First-principles data

- Ba2Cu2ThS5 [C2/m]: r2SCAN meta-GGA highest polar longitudinal frequency 337 cm-1
- Fe4ZnCu3O12 [#204]: r²SCAN+U states at the Fermi level per eV per atom of its element (Cu 3d) 0.031, states at the Fermi level per eV per atom of its element (Zn 3d) 0.00, states at the Fermi level per eV per atom of its element (Fe 3d) 0.089, states at the Fermi level per eV per atom of its element (O 2p) 0.095